First-principles data

Compound; Symmetry; Functional; Result
hexagonal F6K2Ni; P63mc; DFT (r2SCAN); unit cell volume (18 atoms) 251.5 Å³
triclinic AgBiP2S6; P-1; vdW-DF3-opt2; unit cell volume (20 atoms) 434.8 Å³
monoclinic Ge2N4Si; Cc; PET-MAD-S 1.6 (machine-learned potential); "unit cell volume 297.8 Å³; number of formula units Z 4; volume per atom 10.64 Å³"
orthorhombic AgCuO4V; Pnma; DFT (r2SCAN); "unit cell volume (28 atoms) 333.8 Å³; volume per atom 11.92 Å³"
triclinic AsGeMg2P3Sn; P1; DFT-PBEsol; "unit cell volume 192.0 Å³; number of formula units Z 1"
orthorhombic NiP3Si2; Imm2; MACE-MPA-0 (machine-learned potential); unit cell volume (12 atoms) 206.1 Å³
orthorhombic HfIn3Pt3Zr2; Amm2; BEEF-vdW; "unit cell volume 357.9 Å³; number of formula units Z 2; volume per atom 19.88 Å³"
cubic GaLi2Pt; F-43m; DFT (r2SCAN); "unit cell volume 219.4 Å³; number of formula units Z 4"
orthorhombic Al2BaSr; Cmcm; DFT (LDA); "unit cell volume 565.9 Å³; number of atoms in the cell 16"
orthorhombic I6K4Sn; Pbam; PET-OMat-S+D3(BJ) (machine-learned potential); "unit cell volume 881.7 Å³; number of formula units Z 2"
trigonal Mn8MoW3; P3m1; MACE-MPA-0 (machine-learned potential); unit cell volume (12 atoms) 150.7 Å³
La3Se4; I-43d; rVV10; "unit cell volume 775.3 Å³; number of atoms in the cell 28"